1. tetragonal CsIrSn4 (I4/mcm): DFT-r2SCAN total spin moment 0.00 μB per formula unit
2. C15 PuNi2: HISS (remark: other calculations of this phase find no net moment) magnetic moment 4.95 μB/formula unit
3. rhombohedral Ag3ScF12 (R-3): r2SCAN+rVV10 net magnetic moment per f.u. 0.00 Bohr magnetons
4. LiV4Cd3O12 (R-3): PBE+U (remark: another spin order may be lower) net moment 3.0 μB/formula unit
5. rhombohedral IrIn8Ga24P31 (R3m): r2SCANh magnetic moment per formula unit 0.00 μB
6. VWSi2 (Pmn21): DFT-PBEsol magnetic moment per formula unit 0.00 μB
7. tetragonal TiAuAg2 (I4/mmm): DFT-PBEsol magnetic moment 0.37 μB per formula unit
8. cubic ZnNb4S8 (F-43m): r2SCAN+rVV10 net magnetic moment 0.00 μB per formula unit
9. triclinic Cu3W2O8 (P-1): DFT-r2SCAN (remark: the magnetic order is undecided) net moment per formula unit 1.00 μB
10. orthorhombic MnCo2Al2Ga2 (F222): DFT (LDA) (remark: another spin order may be lower) magnetic moment 1.31 μB per formula unit
11. cubic MoMn4Zn (F-43m): DFT-r2SCAN total magnetic moment 0.00 μB/formula unit
12. monoclinic CoFePdNi (P2/m): DFT-PBEsol (remark: another spin order may be lower) total magnetic moment 5.57 μB/formula unit
13. monoclinic KYFeCl6 (C2): r2SCAN+U+rVV10 total magnetic moment 4.00 μB per formula unit
14. tetragonal LiMnAs (P4/nmm): DFT (LDA) (remark: not the ground state) total magnetic moment per formula unit 1.48 μB
15. chalcopyrite BeSnAs2: rev-vdW-DF2 total magnetic moment 0.00 μB per formula unit
16. tetragonal IrCo2Pt (I-4m2): DFT-PBEsol (remark: another spin order may be lower) net magnetic moment 3.04 μB per formula unit
17. tetragonal PtSe (P42/mmc): r2SCAN+rVV10 net magnetic moment per f.u. 0.00 Bohr magnetons
18. tetragonal Co4AgAl5 (P4/mmm): DFT-r2SCAN (remark: other calculations of this phase find no net moment) magnetic moment 0.91 μB/formula unit
19. tetragonal Hf4CoAg (P4/mmm): rMS-RPBEl (remark: other calculations of this phase find no net moment) net magnetic moment per f.u. 0.99 Bohr magnetons
20. triclinic Li2Si5B50O18 (P1): r2SCAN+rVV10 total magnetic moment 0.00 μB/formula unit
21. AgNiO2 (C2/c): HSE12 (remark: another spin order may be lower) total magnetic moment per formula unit 1.0 μB
22. monoclinic Cr2P3TeO12 (Cc): r2SCAN+U total magnetic moment 1.00 μB per formula unit
23. Ca2PtGe (Amm2): DFT-r2SCAN total magnetic moment 0.00 μB per formula unit
24. tetragonal Ti2ReTl (P4/nmm): r2SCAN+rVV10 magnetic moment 0.00 μB per formula unit